Hf4BN3 [Pm-3m] was studied in vdW-DF3-opt1, where its unit cell volume (Z = 1) equals 95.34 Å³ and its volume per atom equals 11.92 Å³.
hexagonal NbHS2 [P63/mmc] was studied in r2SCAN, where its unit cell volume equals 128.9 Å³ and its number of formula units Z equals 2.
Within PBEsol, PtAg2CuAl4 [P3m1] is found to have a unit cell volume of 125.9 Å³, a number of atoms in the cell of 8 and a volume per atom of 15.73 Å³.
hexagonal BaAg2Ga3 [P6/mmm] was studied in vdW-DF3-opt1, where its unit cell volume (Z = 1) equals 126.3 Å³ and its volume per atom equals 21.05 Å³.
monoclinic Na2SnZrSe4 [P2/m] was studied in OFR2, where its unit cell volume (8 atoms) equals 192.0 Å³.
Within PBEsol, rhombohedral SrCeH6 [R-3m] is found to have a unit cell volume (hexagonal axes) of 238.3 Å³ and a number of formula units Z of 3.
Within LDA, monoclinic BaGa2Si2O8 [C2/c] is found to have a unit cell volume of 1480 Å³ and a number of formula units Z of 8.
Within r2SCAN, IrF3 [R-3c] is found to have a unit cell volume (hexagonal axes, 24 atoms) of 290.2 Å³.
cubic Sr6SnPbO2 [Fm-3m] was studied in PBE, where its unit cell volume (Z = 4) equals 1122 Å³.
orthorhombic CsAgI2 [Cmcm] was studied in r2SCAN, where its unit cell volume equals 665.8 Å³ and its number of atoms in the cell equals 16.
Ho3NiBi3 [I-4m2] was studied in r2SCAN, where its unit cell volume (14 atoms) equals 381.8 Å³ and its volume per atom equals 27.27 Å³.
orthorhombic NdNiAl4 [Cmcm] was studied in r2SCAN, where its unit cell volume (Z = 4) equals 426.0 Å³ and its volume per atom equals 17.75 Å³.
Within r2SCAN, trigonal CaOsRuO6 [P312] (remark: doubtful) is found to have a unit cell volume (Z = 1) of 114.8 Å³.
Sc2RhZn [P4/mmm] was studied in r2SCAN, where its unit cell volume equals 69.89 Å³, its number of atoms in the cell equals 4 and its volume per atom equals 17.47 Å³.
Within HSE06, tetragonal Ag2CdSiO4 [I-42m] is found to have a unit cell volume of 228.5 Å³ and a number of atoms in the cell of 16.
Within r²SCAN+rVV10, cubic CuZn6AlSe8 [F-43m] is found to have a unit cell volume (64 atoms) of 1424 Å³ and a volume per atom of 22.25 Å³.
Within r2SCAN, trigonal BiOsTcO6 [P-31c] is found to have a unit cell volume (18 atoms) of 235.1 Å³ and a volume per atom of 13.06 Å³.
orthorhombic Mn2FeCo [Pmm2] was studied in PBEsol (remark: doubtful), where its unit cell volume (4 atoms) equals 40.08 Å³.
orthorhombic InGa3As4 [Amm2] was studied in PET-OMat-S (machine-learned potential), where its unit cell volume equals 404.7 Å³ and its number of formula units Z equals 2.
tetragonal Ga2SiS [I-42d] was studied in PBEsol, where its unit cell volume (16 atoms) equals 341.2 Å³ and its volume per atom equals 21.32 Å³.
orthorhombic MnCoAs3 [Cmmm] was studied in rev-vdW-DF2, where its unit cell volume (20 atoms) equals 333.0 Å³.
Within r2SCAN, thiospinel CoNi2S4 is found to have a unit cell volume (56 atoms) of 810.5 Å³.
Within r2SCAN, orthorhombic Ac2RuIn [Pmmn] is found to have a unit cell volume (8 atoms) of 249.5 Å³.
Al4NP2Bi [P-4m2] was studied in LDA, where its unit cell volume (8 atoms) equals 151.5 Å³.